DFT results

Compound	Symmetry	Functional	Result
rhombohedral In4GaAl2P7	No. 160	PET-OMAD-S (machine-learned potential)	unit cell volume (hexagonal axes) 972.9 Å³; number of formula units Z 3; volume per atom 23.17 Å³
B2 LuPd	-	vdW-DF3-opt2	unit cell volume 39.68 Å³; number of atoms in the cell 2
tetragonal Sr2MgPt4Al3	No. 115	r²SCAN	conventional cell volume (Z = 1) 201.3 Å³
TaSnS2Se2	P3m1	r2SCAN+rVV10	conventional cell volume 134.7 Å³; number of atoms in the cell 6
tetragonal LuY4	No. 87	PET-OMAD-S (machine-learned potential)	cell volume V 300.1 Å³; number of formula units Z 2; volume per atom 30.01 Å³
monoclinic Sn4Se5S3	No. 8	PET-OMat-S+D3(BJ) (machine-learned potential)	unit cell volume 592.0 Å³; number of atoms in the cell 24
orthorhombic BAl2N3	No. 36	r²SCAN	unit cell volume 209.3 Å³; number of formula units Z 4; volume per atom 8.719 Å³
trigonal Fe2Ga3	No. 164	PBEsol	unit-cell volume 70.30 Å³; number of formula units Z 1